{"formula": "Cl2CsFV", "sg": "Cmcm", "xc": "r²SCAN+rVV10", "unit cell volume [Å³]": 491.0, "number of formula units Z": 4}
{"formula": "NNb", "sg": "I4_1md", "xc": "r2SCAN meta-GGA", "unit-cell volume (8 atoms) [Å³]": 86.95}